Calculated properties

formula; symmetry; functional; remark; result
Mg4CdZnSbAs3; P3m1, no. 156; r2SCAN meta-GGA; -; "cell volume 218.9 Å³; number of formula units Z 1"
YSc5C2; C2/m, no. 12; DFT (PBEsol); doubtful: it relaxed to a cell whose proportions differ from the given one's by over 8%; "unit-cell volume 315.1 Å³; number of formula units Z 2"
Ac2AgO4; I4/mmm, no. 139; r2SCAN meta-GGA; -; unit-cell volume (14 atoms) 226.9 Å³
HfMn4Zn; F-43m, no. 216; MACE-MPA-0 (machine-learned potential); -; "unit-cell volume 317.3 Å³; number of atoms in the cell 24"